DFT results

## Na2Al4O7 (space group P-1)
DFT (PBEsol) results
formation energy: -2.75 eV/atom

## Bi2O2S (space group Pnnm), (100) surface, ending in O over Bi and S
r2SCAN meta-GGA results
surface energy: 0.56 J/m2

## N2ScY (space group #123), holes
HSE06 with spin–orbit coupling results
Seebeck coefficient at 900 K (doping 1e+18 per cm³): 553 μV/K
Seebeck coefficient at 900 K (doping 1e+19 per cm³): 463 μV/K
Seebeck coefficient at 900 K (doping 1e+20 per cm³): 273 μV/K
Seebeck coefficient at 900 K (doping 1e+21 per cm³): 120 μV/K

## half-Heusler BiNiZr
the Boltzmann equation for a metal (on r2SCAN's electron-phonon coupling, with PBEsol's spin-orbit correction) results
mean free path of electrons at 300 K in r2SCAN, with any correction for spin-orbit coupling: 2.5 nm
phonon-limited resistivity at 300 K: 57.36 μΩ cm
resistivity at 300 K of a square wire 8 nm wide in r2SCAN, with any correction for spin-orbit coupling: 67.4 μΩ cm
Drude lifetime of the electrons at 300 K in r2SCAN, with any correction for spin-orbit coupling: 5.1 fs
ratio of the highest to the lowest resistivity by direction in r2SCAN, with any correction for spin-orbit coupling: 1.00
phonon-limited resistivity at 300 K along the best direction in r2SCAN, with any correction for spin-orbit coupling: 57.36 μΩ cm